Computed values

VSi2 (space group F222), spin-orbit: if heavy / r2SCAN with the coupling to phonons / Sommerfeld coefficient γ in r2SCAN, with any correction for spin-orbit coupling 3.76 mJ/(mol K²); vs lab value: VSi2 (P6222): Sommerfeld coefficient = 6.06 mJ/(mol K²) (low-temperature specific heat)
hexagonal C40 TiSi2 / r2SCAN with the coupling to phonons / Sommerfeld coefficient γ in r2SCAN, with any correction for spin-orbit coupling 3.73 mJ/(mol K²); vs lab value: TiSi2 (face-centred orthorhombic, Fddd): Sommerfeld coefficient = 3.36 mJ/(mol K²) (single crystal, low-temperature heat capacity)